Simulation summary

formula; space group; functional; magnetic moment [μB/formula unit]
Si4 Tc1 V1; No. 181; r²SCAN; 0.00